Calculated properties

r²SCAN run on Al2Pd3Mg2 (R-3m) finished: width of the photon-energy range with hyperbolic dispersion = 0.00 eV, ⟨ε_2^inter⟩ (800–2500 nm) = 34
r²SCAN run on Ga3TcMg2 (R-3m) finished: magnetization M = 0.05 μB per atom
r²SCAN run on Co25Ba6S27 (P-1) finished: bulk/shear modulus ratio = 1.58, speed of sound (longitudinal) = 4.29 km/s, shear wave velocity = 2.51 km/s, Debye sound velocity v_D = 2.79 km/s, Debye temperature = 315 K, amorphous limit of the lattice thermal conductivity = 0.75 W/m-K
r2SCAN+rVV10 run on Sb(N3)3 (antimony triazide) (P-1) finished: energy above the ground-state hull = 613 meV atom⁻¹, cohesive energy = 4.02 eV atom⁻¹, mass per unit volume = 2.92 g/cm3, heat of formation with spin-orbit effects included = 0.575 eV atom⁻¹
HSE06 run on HfTaMoO6 (P-31c) finished: calculated smallest valence-to-conduction band separation at the same k-point = 3.09 eV
r²SCAN run on GaAgSc (C2/m) finished: ρλ along the worst axis = 22.6 ×10⁻¹⁶ Ω m²
r²SCAN run on Co8Y3Ge (10-10) (P6_3/mmc) finished: surface energy γ = 1.50 J/m^2
r²SCAN run on Li7N2Br (Cmmm) finished: principal component of the electric field gradient at the nitrogen site = -0.40 ×10²¹ V/m², EFG asymmetry parameter η at the N site = 0.65, N NQCC (absolute value) = 0.196 MHz, highest nuclear quadrupole resonance frequency of nitrogen = 0.179 MHz, principal component of the electric field gradient at the bromine site = 5.20 ×10²¹ V/m², EFG asymmetry parameter η at the Br site = 0.15
r2SCAN+rVV10 run on C10H9BrN2O3 (P-1) finished: effective mass of electrons at an angle of 3° to [10−1] = 2.8 m0, electron mass 27° off the a-axis = 14 m0
r²SCAN run on Sc3Te2Se (P-3m1), -4.5% strain along [0001], no Poisson relaxation finished: calculated VBM–CBM gap = 0.00 eV
r²SCAN run on Ca3RuGa3Ge2 (P-62m) finished: elastic stiffness constant C11 = 100 GPa, elastic stiffness constant C12 = 44.1 GPa, elastic stiffness constant C13 = 56.0 GPa, elastic stiffness constant C33 = 136 GPa, elastic stiffness constant C44 = 56.5 GPa
r²SCAN run on IrPtSrO6 (P312), for T = 300 K finished: median speed of heat-carrying phonons along the lowest-κ direction = 1.3 km/s, median relaxation time of heat-carrying phonons along the lowest-κ direction = 17 ps
PBE run on beryllonite (sodium beryllium phosphate) (P2_1/c) finished: static dielectric constant ε_0 = 7.2
r²SCAN run on NiPdAg3 (P2/m), under 8 GPa (remark: doubtful) finished: lowest Γ-point phonon frequency excluding acoustic modes (imaginary reported as negative) = 25.33 cm⁻¹
r2SCAN+rVV10 run on CuSe2(010)/LaNi2(110) finished: work of interfacial separation = 3.10 J/m^2, shortest nearest-neighbour distance across the interface = 2.43 Å, interfacial contact potential = 2.57 eV
r²SCAN run on Bi11Ba13O36 (P-1) finished: calculated fundamental gap including spin–orbit effects = 0.00 eV
r²SCAN run on VLi6O5Cl (F-43m) finished: volume per atom = 11.4 Å³ per atom
HSE06 run on non-crystalline Zn0.2Sn0.2O0.6, silicon substitutional on zinc (Si(Zn)) (remark: this method failed its lab check; a learned potential made the glass; often metastable; the carrier often lies away from the defect) finished: site-to-site standard deviation of the ε(+2/0) transition level relative to the valence band maximum = 0.13 eV
r2SCAN+rVV10 run on TaO2(100)/BiNbO4(010) finished: shortest nearest-neighbour distance across the interface = 1.84 Å, dipole-induced potential shift at the interface = 2.71 eV
r²SCAN run on Zn6AuTi5 (Immm) finished: net spin moment with SOC = 0.98 μB per formula unit
r²SCAN run on Tc2Si (Pnma) finished: volume per atom = 13.5 Å³ per atom
r²SCAN run on Zr9YO20 (P1) finished: absolute difference between majority- and minority-spin VBM energies = 0.01 eV, fully spin-polarised energy range at the bottom of the conduction band = 3.60 eV
r²SCAN run on Al4Ru5Ta (P4/mmm) finished: electrical resistivity at 300 K = 13.4 micro-ohm cm
r²SCAN run on AlLi3Rb2O4 (Ibam) finished: bandgap pressure coefficient α_P = 151 meV/GPa, calculated derivative of the band gap with respect to ln V = -7.93 eV, calculated volume deformation potential of the minimum direct band gap = -8.39 eV, incompressibility K = 52.4 GPa
r2SCAN+rVV10 shifted to the HSE06 gap run on GeAsTe (Pnna) finished: n (E ∥ a, λ = 589 nm) = 4.10, real part of the refractive index for E ∥ b at 589 nm = 3.84, real part of the refractive index for E ∥ c at 589 nm = 3.73
HSE06 run on InAlGaB2N5 (Cm) finished: calculated VBM–CBM gap = 3.19 eV
r2SCAN+rVV10 run on ScI2 (scandium diiodide) (P6_3mc) finished: N_3d(E_F) of Sc in states/(eV·Sc atom) = 2.01, N_5p(E_F) of I in states/(eV·I atom) = 0.077
r²SCAN run on Co3Mn2Ge (P-3m1) finished: enthalpy of formation = -0.26 eV atom⁻¹
r²SCAN run on Al2NiMgO6 (R-3) finished: magnetization M = 0.00 μB per atom
r²SCAN run on ScAgSn2 (P4/mmm) finished: volume per atom = 21.6 Å³ per atom
r²SCAN run on Sr5V3O12Br (P63/m), at 300 K finished: phonon thermal conductivity along the a axis = 0.89 W/m-K, b-direction phonon thermal conductivity k_ph = 0.89 W/m-K
r²SCAN run on InHf4C2Te (P-6m2) finished: principal component of the electric field gradient at the indium site = -27.2 ×10²¹ V/m², EFG asymmetry parameter η at the In site = 0.00, In NQCC (absolute value) = 507 MHz, highest nuclear quadrupole resonance frequency of indium = 84.5 MHz, principal component of the electric field gradient at the carbon site = 0.13 ×10²¹ V/m², EFG asymmetry parameter η at the C site = 0.00